rhombohedral RbTlSn<sub>2</sub>Cl<sub>6</sub> (space group R3), in the RbTlPb<sub>2</sub>Cl<sub>6</sub> lattice | PET-OMAD-S (machine-learned potential) | lowest optical phonon at the zone centre (negative if imaginary) 39.53 cm⁻¹
A15 V<sub>3</sub>Si | PBEsol | lowest optical phonon at the zone centre (negative if imaginary) 99.89 cm⁻¹
orthorhombic CuPtAl<sub>2</sub> (space group Cmmm) | MACE-MPA-0 (machine-learned potential) | lowest optical phonon at the zone centre (negative if imaginary) 67.71 cm⁻¹
CaMgLa2 (space group Fm-3m) | MACE-MPA-0 (machine-learned potential) | lowest optical phonon at the zone centre (negative if imaginary) 91.61 cm⁻¹
trigonal CuLuSe<sub>2</sub> (space group P3m1) | HSE06 | lowest optical phonon at the zone centre (negative if imaginary) 38.47 cm⁻¹
GaPSe4 (space group P-42c), at 1 GPa | HSE06+D3 | lowest optical phonon at the zone centre (negative if imaginary) 43.96 cm⁻¹
IrAl5 (space group Pmmm) | HSE06 | lowest optical phonon at the zone centre (negative if imaginary) 107.6 cm⁻¹
cubic Ce<sub>3</sub>CrN (space group Pm-3m), in the Ce<sub>3</sub>AlN lattice | r2SCAN (remark: doubtful) | lowest optical phonon at the zone centre (negative if imaginary) 57.12 cm⁻¹
Mg3BN3 (space group P63/mmc), +0.75% biaxial strain in the (0001) plane | PET-MAD-S 1.6 (machine-learned potential) | lowest optical phonon at the zone centre (negative if imaginary) 56.43 cm⁻¹
rhombohedral Sb<sub>2</sub>S<sub>2</sub>Se (space group R-3m) | r2SCAN+D3(BJ) | lowest optical phonon at the zone centre (negative if imaginary) 54.10 cm⁻¹
tetragonal InAl<sub>4</sub>P<sub>3</sub>As<sub>2</sub> (space group I-4m2) | LDA | lowest optical phonon at the zone centre (negative if imaginary) 54.99 cm⁻¹
AlBAs2 (space group P-4m2), -1.5% biaxial strain in the (001) plane | HSE06 | lowest optical phonon at the zone centre (negative if imaginary) 78.96 cm⁻¹
Ba2LaAu (space group P4/mmm) | HSE06 | lowest optical phonon at the zone centre (negative if imaginary) 40.94 cm⁻¹
orthorhombic Au<sub>2</sub>SnSSe<sub>2</sub> (space group Cmc2<sub>1</sub>) | r2SCAN | lowest optical phonon at the zone centre (negative if imaginary) 27.15 cm⁻¹
rhombohedral Ca<sub>2</sub>Rh<sub>3</sub>As (space group R-3m), -1% (0001) biaxial strain | HSE06 | lowest optical phonon at the zone centre (negative if imaginary) 96.51 cm⁻¹
tetragonal CsNbO<sub>3</sub> (space group P4mm) | PBEsol | lowest optical phonon at the zone centre (negative if imaginary) 88.64 cm⁻¹ | mean electronic relative permittivity 4.322 | long-wavelength refractive index (mean over directions) 2.079 | birefringence (extraordinary less ordinary index) -0.299
hexagonal Nb<sub>3</sub>Co<sub>2</sub>Mg<sub>3</sub> (space group P-62m) | PET-OMat-S (machine-learned potential) | lowest optical phonon at the zone centre (negative if imaginary) 91.62 cm⁻¹
monoclinic ordered Si<sub>0.5</sub>Sn<sub>0.5</sub> (space group Cm), at 1.5 gigapascals | PET-OMat-S (machine-learned potential) | lowest optical phonon at the zone centre (negative if imaginary) 50.90 cm⁻¹
trigonal ordered WS<sub>0.75</sub>Se<sub>1.25</sub> (space group P3m1), +1.2% (0001) biaxial strain | r2SCAN+D3(BJ) | lowest optical phonon at the zone centre (negative if imaginary) 15.87 cm⁻¹
tetragonal ordered K<sub>2</sub>Te<sub>0.5</sub>Se<sub>0.5</sub> (space group P4/mmm) | PET-OMAD-S (machine-learned potential) | lowest optical phonon at the zone centre (negative if imaginary) 65.91 cm⁻¹
tetragonal Ru<sub>7</sub>Ir (space group P4/mmm) | SevenNet-0 (machine-learned potential) (remark: doubtful: it relaxed to a cell whose proportions differ from the given one's by over 8%) | lowest optical phonon at the zone centre (negative if imaginary) -123.0 cm⁻¹
trigonal NaAgPtF<sub>6</sub> (space group P312) | r2SCAN | lowest optical phonon at the zone centre (negative if imaginary) -35.24 cm⁻¹
cubic V<sub>3</sub>IrN (space group Pm-3m) | PBEsol | lowest optical phonon at the zone centre (negative if imaginary) 134.9 cm⁻¹
SnP (space group R3m) | r2SCAN+rVV10 | lowest optical phonon at the zone centre (negative if imaginary) 47.94 cm⁻¹
SrPb2Br5Cl (space group Cm) | PET-OMat-S (machine-learned potential) | lowest optical phonon at the zone centre (negative if imaginary) 19.70 cm⁻¹
orthorhombic Y<sub>2</sub>AsSe (space group Pmmn) | LDA | lowest optical phonon at the zone centre (negative if imaginary) 77.69 cm⁻¹
monoclinic BeMg<sub>3</sub>Te<sub>4</sub> (space group Cm) | r2SCAN | lowest optical phonon at the zone centre (negative if imaginary) 43.32 cm⁻¹ | mean electronic relative permittivity 5.437 | long-wavelength refractive index (mean over directions) 2.332
ZrTiTa4Mo6 (space group C2/m) | HSE06 | lowest optical phonon at the zone centre (negative if imaginary) 101.4 cm⁻¹
orthorhombic ordered Si<sub>0.5</sub>Ge<sub>0.125</sub>Sn<sub>0.375</sub> (space group Cmm2), +1.5% (001) biaxial strain | PET-MAD-S 1.6 (machine-learned potential) | lowest optical phonon at the zone centre (negative if imaginary) 65.92 cm⁻¹
orthorhombic Cu<sub>2</sub>SiS<sub>2</sub>Te (space group Imm2), at 4 gigapascals | PBEsol | lowest optical phonon at the zone centre (negative if imaginary) 64.41 cm⁻¹
hexagonal TaN (space group P-62m) | PET-OMat-S (machine-learned potential) | lowest optical phonon at the zone centre (negative if imaginary) 153.8 cm⁻¹
rhombohedral Y<sub>2</sub>ZnNi<sub>3</sub> (space group R-3m) | r2SCAN | lowest optical phonon at the zone centre (negative if imaginary) 52.22 cm⁻¹